Calculated properties

HSE06 gives CaNiCo2O6 in P-31m (temperature: 300) a lattice thermal conductivity along c at 300 K by the Boltzmann equation in HSE06 of 9.23 W/(m K).
HSE06 predicts that Ruddlesden-Popper Ba2ZrO4 in I4/mmm (temperature: 300) has a lattice thermal conductivity along c at 300 K by the Boltzmann equation in HSE06 of 2.62 W/(m K).
HSE06 predicts that sulvanite (Cu3VS4) (temperature: 300) has a lattice thermal conductivity along c at 300 K by the Boltzmann equation in HSE06 of 7.73 W/(m K).
HSE06 gives YSbO4 in P21/c (temperature: 300) a lattice thermal conductivity along c at 300 K by the Boltzmann equation in HSE06 of 7.29 W/(m K).
HSE06 gives spinel Y2MgTe4 (temperature: 300) a lattice thermal conductivity along c at 300 K by the Boltzmann equation in HSE06 of 3.47 W/(m K).
HSE06 predicts that cubic Y2O3 (temperature: 300) has a lattice thermal conductivity along c at 300 K by the Boltzmann equation in HSE06 of 12.95 W/(m K). Experiment gives Y2O3 (Ia-3) a thermal conductivity of 13 W/(m K) (ceramic, 298 K, laser flash).
HSE06 gives Ba4Ga6O12Te in I-43m (temperature: 300) a lattice thermal conductivity along c at 300 K by the Boltzmann equation in HSE06 of 1.52 W/(m K).
HSE06 predicts that ZnB2O4 in I-4 (temperature: 300, grain: 20) has a lattice thermal conductivity along c at 300 K by the Boltzmann equation in HSE06 of 29.68 W/(m K).